Formula  Symmetry  Theory  Result
tetragonal Hf₂AgIn  P4/mmm  HSE06  θD^el 234.0 K
Hf2FeAl  P4/mmm  PET-OMat-S (machine-learned potential)  enthalpy of formation -0.30 eV per atom